Compound; Space group; System; Theory; Remark; Result
Zr₄C₂PS; P6̄m2; -; r2SCAN; -; ρλ figure of merit along the worst transport axis 46.3 ×10⁻¹⁶ Ω m²
Pm-3m AuZn(110) on Fm-3m LiI(100); -; -; r2SCAN+rVV10; this method failed a lab check: work of separation; W_sep 0.335 J/m²
MgS0.875Te0.125/InP on InP(110); -; -; HSE06 + spin-orbit coupling; -; "valence-band offset (MgS₀.₈₇₅Te₀.₁₂₅ minus InP) -1.000 eV; calculated Eg(MgS₀.₈₇₅Te₀.₁₂₅) 3.142 eV; calculated Eg(InP) 1.384 eV"
Rb₂Li₂PdO₄; C2/m; -; r2SCAN shifted to the HSE06 gap; -; "RI at 589 nm (6° from the c axis) 2.12; n (λ = 589 nm, E nearly ⊥ bc) 2.34; refractive index nb at 589 nm 2.45"
CoTeSe2; P21/m; -; r2SCAN+rVV10; -; "electric field gradient Vzz at Co 1.68 ×10²¹ V/m²; asymmetry parameter of the electric field gradient at Co 0.94; magnitude of e²qQ/h at the Co site 17.1 MHz; highest nuclear quadrupole resonance frequency of cobalt 3.31 MHz; electric field gradient Vzz at Te -65.0 ×10²¹ V/m²; asymmetry parameter of the electric field gradient at Te 0.06"
V4ZnC2As; P-6m2; -; r2SCAN; -; "imaginary part of the interband dielectric function at 0.5 eV 76; imaginary part of the interband dielectric function at 0.75 eV 51; imaginary part of the interband dielectric function at 1 eV 35; imaginary part of the interband dielectric function at 1.25 eV 33; imaginary part of the interband dielectric function at 1.5 eV 35; imaginary part of the interband dielectric function at 2 eV 20"
SmCo₄B; P6/mmm; -; r2SCAN; -; "Sm 5d orbital occupancy per atom 2.4; occupied Sm 5d band center relative to the Fermi level -2.88 eV; Co 3d orbital occupancy per atom 7.8; occupied Co 3d band center relative to the Fermi level -2.42 eV; B 2p orbital occupancy per atom 2.7; occupied B 2p band center relative to the Fermi level -4.09 eV"
In₅GaSe₃S₃; Cm; isolated sheet, number of layers: 1; rev-vdW-DF2; -; electron band mass 0.20 m0
TiCu6Be6; Immm; -; r2SCAN; -; "hyperbolic window width 0.00 eV; absorptive part ε2 of the interband dielectric function averaged from 800 to 2500 nm 51"
LaAg3Zn2; P6/mmm; -; PBEsol; without LO-TO splitting; highest-frequency Γ mode without LO–TO splitting 205 1/cm
Na₂Li₂PaS₄; C2/m; -; r2SCAN; -; Pa-site μ_spin magnitude (incl. SOC) 0.84 μ_B
CaNiCuGa; R3m; -; r2SCAN; -; "electric field gradient Vzz at Ga 12.8 ×10²¹ V/m²; asymmetry parameter of the electric field gradient at Ga 0.00; magnitude of e²qQ/h at the Ga site 53.1 MHz; highest nuclear quadrupole resonance frequency of gallium 26.5 MHz"
FePd₃; R3̄m; -; r2SCAN; -; atomic volume 14.4 Å3/atom
LaNiAl₄; Cmcm; -; r2SCAN; -; "plasma energy ħω_p 4.05 eV; root-mean-square Fermi velocity 5.72 ×10⁵ m/s; ρ0 × λ 18.7 ×10⁻¹⁶ Ω m²; min. plasma freq. 3.11 eV; maximum Drude plasma frequency 4.84 eV; ρλ along the most favorable axis 13.1 ×10⁻¹⁶ Ω m²"
LiYbBi; Pnma; -; r2SCAN + spin-orbit coupling; "The undoped crystal's own electrons and holes change the coefficient by 10 μV/K or more up to 10²¹ per cm³ at 300 K, up to 10²¹ at 600 K and up to 10²¹ at 900 K, and the second set's often at heavier doping and lower temperature too. Those values, of which some even have their sign reversed, hang on the overlap, and on giving electrons and holes the same relaxation time. r2SCAN can close a real gap; The holes are so heavy that they may hop rather than move in bands, which the calculation assumes"; "300 K conductivity-to-relaxation-time ratio (undoped) 32 ×10¹⁸ per Ω m s; 600 K conductivity-to-relaxation-time ratio (undoped) 62 ×10¹⁸ per Ω m s; 900 K conductivity-to-relaxation-time ratio (undoped) 86 ×10¹⁸ per Ω m s"
Cs₃TaO₄; P6₃mc; -; PBE0; -; "ε_inf 2.53; minimum optical phonon frequency at q = 0 22 1/cm; highest zone-centre phonon wavenumber with the longitudinal-optical (LO) correction 845 1/cm"
Ce4NpO10; I4/mmm; -; HSE06; -; calculated VBM–CBM gap 1.98 eV
TaMoAs₂; Imm2; -; r2SCAN; -; room-temperature resistivity 26.3 μΩ-cm
Sr₂InGeS₅; Cmc2₁; -; r2SCAN; -; ρλ figure of merit along the worst transport axis 956 ×10⁻¹⁶ Ω m²
(111)-oriented double perovskite Ba₂CoWO₆ surface; -; -; r2SCAN; -; specific surface energy 0.97 J/m²
SrAl₁₂; I4/mmm; -; r2SCAN; -; "imaginary part of the interband dielectric function at 3 eV 9.2; imaginary part of the interband dielectric function at 5 eV 2.3"
CuZn(110) on YAlO3(100) (orthorhombic perovskite structure); -; -; r2SCAN+rVV10; this method failed a lab check: a work of adhesion's change between two substrates; "W_sep 1.16 J/m²; adhesion energy Wad (capped at twice the metal's surface energy) 1.16 J/m²; angle of contact 106 °"
Hf₂Sb₃Te; Cm; -; r2SCAN+rVV10; -; "elastic constant C11 188 GPa; elastic constant C12 66.6 GPa; elastic constant C13 47.2 GPa; elastic constant C22 113 GPa; elastic constant C23 49.2 GPa; elastic constant C33 157 GPa"
Ca₄Au₅Si₃; Cm; -; r2SCAN; -; "Au 5d orbital occupancy per atom 9.7; occupied Au 5d band center relative to the Fermi level -5.04 eV; Si 3p orbital occupancy per atom 3.6; occupied Si 3p band center relative to the Fermi level -3.14 eV"